Computed values

compound & space group & method & remark & result & experiment \\
\hline
cubic Cu3B7O13Cl boracite & - & DFT-r2SCAN & - & energy above hull 0.0 meV/atom; cohesive energy 5.99 eV/atom; density 3.99 g/cm³ & - \\
HgZnSe2 & Pmn2_1, orthorhombic & r2SCAN+rVV10 & - & energy above hull 33 meV/atom; cohesive energy 2.46 eV/atom; density 6.91 g/cm³; formation energy with spin-orbit coupling -0.514 eV/atom & - \\
(C4H6O2N2)(C4H4O4) & P-1, triclinic & r2SCAN+rVV10 & - & energy above hull 178 meV/atom; cohesive energy 4.86 eV/atom; density 1.70 g/cm³ & - \\
SrYCuSe3 & Pnma, orthorhombic & DFT-r2SCAN & - & energy above hull 0.0 meV/atom; cohesive energy 4.70 eV/atom; density 5.37 g/cm³ & - \\
Ag2SnCl4 & I41/amd & r2SCAN+rVV10 & - & energy above hull 43 meV/atom; cohesive energy 3.01 eV/atom; density 4.75 g/cm³; formation energy with spin-orbit coupling -0.856 eV/atom & - \\
Rb2PmTbO4 & P2/m, monoclinic & DFT-r2SCAN & 4f levels left out & energy above hull 4 meV/atom; density 6.25 g/cm³ & - \\
PtS2Cl6 & P-1, triclinic & r2SCAN+rVV10 & - & energy above hull 61 meV/atom; cohesive energy 2.70 eV/atom; density 3.53 g/cm³; formation energy with spin-orbit coupling -0.450 eV/atom & - \\
C9H11NO4S & P2_1, monoclinic & r2SCAN+rVV10 & - & energy above hull 233 meV/atom; cohesive energy 4.72 eV/atom; density 1.56 g/cm³ & - \\
V3O4F2 & P-1, triclinic & r2SCAN+U & - & energy above hull 26 meV/atom; density 4.41 g/cm³ & - \\
CaSn4Se6 & P1 & r2SCAN+rVV10 & - & energy above hull 118 meV/atom; cohesive energy 3.62 eV/atom; density 5.24 g/cm³; formation energy with spin-orbit coupling -0.682 eV/atom & - \\
PbPtH2F8 & C2/m, monoclinic & r2SCAN+rVV10 & - & energy above hull 77 meV/atom; cohesive energy 3.58 eV/atom; density 6.07 g/cm³; formation energy with spin-orbit coupling -1.814 eV/atom & - \\
Rb5AlMo4O16 & P1, triclinic & DFT-r2SCAN & - & energy above hull 48 meV/atom; cohesive energy 5.20 eV/atom; density 3.62 g/cm³ & - \\
Ga2VI8 & C2/m, monoclinic & r2SCAN+U+rVV10 & - & energy above hull 5 meV/atom; density 4.74 g/cm³; formation energy with spin-orbit coupling -0.587 eV/atom & - \\
Lu2NCl3 & C2/m, monoclinic & r2SCAN+rVV10 & - & energy above hull 14 meV/atom; cohesive energy 5.44 eV/atom; density 6.18 g/cm³ & - \\
wollastonite-type CaGeO3 & - & DFT-r2SCAN & - & energy above hull 12 meV/atom; cohesive energy 5.42 eV/atom; density 3.69 g/cm³ & density = 3.75 g/cm³ (wollastonite type) \\
C6H6As2Cl4N2 & P-1, triclinic & r2SCAN+rVV10 & - & energy above hull 206 meV/atom; cohesive energy 4.32 eV/atom; density 2.28 g/cm³ & - \\